{"formula": "orthorhombic Ca2Co2Rh3B4", "sg": "Fmmm", "xc": "r2SCAN meta-GGA", "Co quadrupolar coupling constant CQ (absolute value) [MHz]": 20.9, "highest nuclear quadrupole resonance frequency of cobalt [MHz]": 4.31, "electric field gradient (EFG) Vzz at boron nuclei [×10²¹ V/m²]": 0.71, "ηQ(B)": 0.46, "B quadrupolar coupling constant CQ (absolute value) [MHz]": 0.692, "highest nuclear quadrupole resonance frequency of boron [MHz]": 0.358}
{"formula": "monoclinic Tl2CoCl4", "sg": "P21/m", "xc": "r2SCAN+U+rVV10", "electric field gradient (EFG) Vzz at cobalt nuclei [×10²¹ V/m²]": 1.05, "ηQ(Co)": 0.18, "Co quadrupolar coupling constant CQ (absolute value) [MHz]": 10.7, "highest nuclear quadrupole resonance frequency of cobalt [MHz]": 2.28}
{"formula": "hexagonal Ti6PtAs2", "sg": "P-62m", "xc": "r2SCAN meta-GGA", "real part of the dielectric function at 633 nm": -4.0, "imaginary part of the relative permittivity at 633 nm": 25}
{"formula": "Co(IO3)2", "sg": "P21", "xc": "r2SCAN meta-GGA", "elastic stiffness constant C46 [GPa]": 0.3}
{"formula": "rhombohedral lithium antimonate", "sg": "R-3", "case": "(0001) surface, against: InP", "xc": "r2SCAN+rVV10", "E_vac − E_VBM (semilocal DFT) [eV]": 7.26, "surface semi-local DFT electron affinity (EA) [eV]": 3.50}
{"formula": "Y6IrIn2", "sg": "Amm2", "xc": "r2SCAN meta-GGA", "Y 4d PDOS per atom integrated over occupied states": 2.0, "centroid of the occupied Y 4d PDOS (EF = 0) [eV]": -1.51, "Ir 5d PDOS per atom integrated over occupied states": 8.1, "centroid of the occupied Ir 5d PDOS (EF = 0) [eV]": -2.67, "In 5s PDOS per atom integrated over occupied states": 1.2, "centroid of the occupied In 5s PDOS (EF = 0) [eV]": -5.51}
{"formula": "orthorhombic CaIrSb", "sg": "Pnma", "xc": "r2SCAN meta-GGA", "minimum iridium–antimony bond distance d_min [Å]": 2.65, "minimum calcium–iridium bond distance d_min [Å]": 3.07}
{"formula": "tetragonal AgCu2TaS4", "sg": "P-42m", "case": "(101) surface, terminated by half a plane of AgCu, with S beneath, from the bulk band edges", "xc": "r2SCAN meta-GGA", "E_vac − E_CBM [eV]": 3.51}